## c-boron nitride, ε_biax = -1% in the (110) plane
GLLB-SC results
harmonic mean of the directional hole effective masses: 0.574 m0

## monoclinic TlIF [C2/m, #12]
rev-vdW-DF2 results
average volume per atom: 31.8 A^3/atom

## B1 hafnium(III) nitride, at 5 gigapascals
DFT-PBEsol results
unit-cell parameter a: 4.476 angstrom
density: 14.26 g/cm³
average nearest-neighbor distance: 2.238 angstrom
minimum distance from N to its nearest neighbors: 2.238 angstrom
maximum first-shell bond length around nitrogen: 2.238 angstrom
relative volume change: -1.682 %
experiment: HfN (fcc, Fm-3m) at ambient pressure: density = 13.84 g/cm³ (theoretical density); HfN (rock-salt, Fm-3m) at ambient pressure: a = 4.525 Å

## cubic TaAlPb2O6 [Fm-3m, #225]
DFT-r2SCAN results
average volume per atom: 12.1 A^3/atom

## orthorhombic Ga2Hg3Mg6 [Ibam, #72]
r²SCAN, from the optical spectrum results
plasma frequency of the Drude term: 4.72 eV

## rhombohedral Sc2AsS [R-3m, #166]
DFT-r2SCAN results
magnetic moment per atom: 0.00 μ_B/atom

## trigonal AgRhCu2 [P3m1, #156]
DFT-r2SCAN results
orientationally averaged ρλ figure of merit: 7.949 10⁻¹⁶ Ω m²
(ρλ)_ab: 6.552 10⁻¹⁶ Ω m²
ρ_0λ along c: 13.85 10⁻¹⁶ Ω m²
Voigt-Reuss-Hill Poisson ratio ν_VRH: 0.351
longitudinal sound speed in the polycrystalline material: 4.806 km/s
transverse sound velocity v_t of the polycrystalline aggregate: 2.305 km/s

## trigonal Gd3LaO6 [P3m1, #156]
r²SCAN+rVV10 results
remark: doubtful
harmonic mean of the directional hole effective masses: 1.343 m0